Computed values

| Compound | Symmetry | Functional | Result |
|---|---|---|---|
| TlSnBrF2 | Amm2 | rev-vdW-DF2 | unit cell volume 274.4 Å³; number of formula units Z 2 |
| Co2B | Fddd | r²SCAN | unit cell volume (Z = 16) 412.7 Å³ |
| Ca4Ga8SnGe3 | I4/mmm | GGA-PBEsol | cell volume 640.7 Å³; number of formula units Z 2 |
| NdPdGe2 | Cmcm | r²SCAN | volume of the conventional unit cell 327.0 Å³; number of atoms in the cell 16 |
| Sr2Si5N8 | Pmn2_1 | r²SCANh | cell volume 361.8 Å³; number of atoms in the cell 30 |
| Ru2Ni3Al5 | Cmmm | PET-OMat-S (machine-learned potential) | volume of the conventional unit cell 253.8 Å³; number of formula units Z 2 |
| BaNbMn4O8 | P4/m | PBE+U | unit cell volume (14 atoms) 182.4 Å³ |
| CoZn5 | Cmmm | r²SCAN | unit-cell volume 157.2 Å³; number of formula units Z 2; volume per atom 13.10 Å³ |
| Sc2W2BC2 | P1 | GGA-PBEsol | unit-cell volume 182.0 Å³; number of atoms in the cell 14 |
| Al2GaP3 | P3m1 | r²SCAN | cell volume V 122.4 Å³; number of atoms in the cell 6 |
| GaGeSe | R-3m | r²SCAN+rVV10 | unit cell volume (hexagonal axes, Z = 6) 433.3 Å³ |
| Sc4HfAl2 | R-3m | GGA-PBEsol | cell volume (hexagonal axes) 437.6 Å³; number of formula units Z 3 |
| Y6Si2SeS3 | C2/m | r²SCAN | unit cell volume 554.9 Å³; number of formula units Z 2 |
| ZrTiSn | I4/mmm | GGA-PBEsol | unit cell volume (12 atoms) 243.6 Å³ |
| SrCaAlGa | F-43m | SevenNet-0 (machine-learned potential) | unit cell volume 443.0 Å³; number of formula units Z 4; volume per atom 27.69 Å³ |
| RaPb2AtF5 | P4/nmm | r²SCAN | cell volume 384.7 Å³; number of atoms in the cell 18 |
| NaAlH4 | C2/m | GGA-PBE | unit cell volume 496.6 Å³; number of atoms in the cell 24 |
| Ca5(BO3)3F | Cm | r²SCAN | cell volume 451.4 Å³; number of formula units Z 2 |
| MgO | Fm-3m | GGA-PBEsol | unit cell volume 74.88 Å³; number of formula units Z 4; volume per atom 9.360 Å³ |
| HgGeS | P3m1 | r²SCAN+rVV10 | unit cell volume (3 atoms) 75.01 Å³; volume per atom 25.00 Å³ |
| YCrSeO6 | P-31c | r²SCAN+U | volume of the conventional unit cell (Z = 2) 206.1 Å³ |
| MnFe2Al | I4/mmm | GGA-PBEsol | cell volume V (8 atoms) 87.60 Å³; volume per atom 10.95 Å³ |
| Sb2OS2 | C2/m | r²SCAN+D3(BJ) | unit cell volume 436.1 Å³; number of formula units Z 4 |
| WCu2 | I4/mmm | PET-OMat-S (machine-learned potential) | cell volume 79.88 Å³; number of atoms in the cell 6 |
| CdZn4Se5 | R3m | GGA-PBEsol | cell volume V (hexagonal axes) 705.0 Å³; number of formula units Z 3 |
| K2H(BH4) | Imm2 | r²SCAN | unit-cell volume (16 atoms) 223.8 Å³ |
| AgTlGeBr6 | P312 | GGA-PBEsol | volume of the conventional unit cell 285.0 Å³; number of formula units Z 1 |
| Tl2PbS2 | P-3m1 | r²SCAN+rVV10 | unit-cell volume 143.5 Å³; number of atoms in the cell 5 |
| TaVGe | P4/nmm | TM | unit cell volume (Z = 2) 90.45 Å³ |
| Li5BiF8 | C2/m | WC | volume of the conventional unit cell (28 atoms) 325.5 Å³ |
| NaGaTe2 | R-3m | r²SCAN | volume of the conventional unit cell (hexagonal axes, 12 atoms) 330.8 Å³ |
| HfRhCuAl | F-43m | MS0 | unit cell volume (16 atoms) 238.9 Å³; volume per atom 14.93 Å³ |